Simulation summary

HfSiO4 in I41/amd | DFT-PBE | volume of the conventional unit cell 265.6 Å³ | number of formula units Z 4
CsGaSe2 in C2/c | SCAN+rVV10 | cell volume 534.1 Å³ | number of formula units Z 4
AlInZn$_{3}$O$_{6}$ in R3m | SevenNet-l3i5 (machine-learned potential) | cell volume V (hexagonal axes, 33 atoms) 394.3 Å³ | volume per atom 11.95 Å³
IrLuS$_{3}$ in Pnma | r2SCAN+rVV10 | unit-cell volume 352.0 Å³ | number of atoms in the cell 20
MgS$_{2}$C$_{2}$N$_{2}$ in C2/m | r2SCAN+rVV10 | cell volume 244.9 Å³ | number of formula units Z 2
CsAuBr2Cl in I4/mmm | r2SCAN+rVV10 | unit cell volume (20 atoms) 637.8 Å³
L12 TiPt3 in Pm-3m | DFT-r2SCAN | unit cell volume (4 atoms) 60.28 Å³
Ca$_{2}$N in R$\bar{3}$m | r2SCAN+D3 | unit cell volume (hexagonal axes) 210.8 Å³ | number of atoms in the cell 9 | volume per atom 23.42 Å³
NbBr$_{5}$ in P$\bar{1}$ | RPBE (remark: it relaxed far from the starting structure) | unit cell volume (Z = 2) 631.9 Å³
CaZn3RuO6 in R-3c | DFT-r2SCAN | unit cell volume (hexagonal axes) 797.6 Å³ | number of formula units Z 6
InBaGe$_{2}$S$_{6}$ in C2/c | r2SCAN+rVV10 | volume of the conventional unit cell 978.8 Å³ | number of atoms in the cell 40
Zr2N2IBr in Pmm2 | r2SCAN+D4 | volume of the conventional unit cell 139.4 Å³ | number of formula units Z 1
SiP2O7 in P63/m | DFT-PBEsol | unit cell volume (Z = 2) 234.4 Å³
Zr$_{2}$HfN in C2/m | SevenNet-l3i5 (machine-learned potential) | cell volume 144.8 Å³ | number of formula units Z 2 | volume per atom 18.09 Å³
SrMnAl6 in P4/mmm | DFT-HSE06 (remark: doubtful) | volume of the unit cell (8 atoms) 163.9 Å³
ZnRh$_{2}$W in Fm$\bar{3}$m | DFT-PBEsol | volume of the conventional unit cell (16 atoms) 225.1 Å³ | volume per atom 14.07 Å³
AuNa$_{2}$H$_{3}$ in I$\bar{4}$m2 | DFT-r2SCAN | unit cell volume (Z = 2) 169.7 Å³
AlGa$_{4}$As$_{5}$ in Imm2 | DFT-PBEsol | unit cell volume 460.4 Å³ | number of atoms in the cell 20
Y6SiTe3Se2 in C2/m | DFT-HSE06 | unit cell volume (Z = 2) 638.3 Å³ | volume per atom 26.60 Å³
Cr$_{4}$CAsP in P$\bar{6}$2m | DFT-PBE | cell volume (21 atoms) 241.7 Å³
Ag$_{2}$PdY$_{3}$ in P$\bar{3}$m1 | HSE12s | volume of the unit cell 140.6 Å³ | number of atoms in the cell 6
Co$_{2}$Sc$_{3}$Si$_{3}$ in Cmcm | DFT-r2SCAN | conventional cell volume 497.9 Å³ | number of atoms in the cell 32
AgZn2InO4 in I-42m | BEEF-vdW | volume of the unit cell 234.5 Å³ | number of formula units Z 2
ZrHfY$_{4}$O$_{10}$ in Amm2 | DFT-PBE | unit cell volume (32 atoms) 504.4 Å³ | volume per atom 15.76 Å³